According to r2SCAN+D4, ZrBi3 (I4/mcm) has a unit cell volume of 925.1 Å³ and a number of atoms in the cell of 32.

According to DFT (PBE), InY2 (No. 62) has a cell volume of 345.4 Å³ and a number of atoms in the cell of 12.